DFT results

Task: estimate the r2SCAN result for BaRh3P2 [C2/m].
Answer: mean Bader basin volume (Ba) 26.2 Å³, mean Bader basin volume (Rh) 17.2 Å³ and mean Bader basin volume (P) 17.2 Å³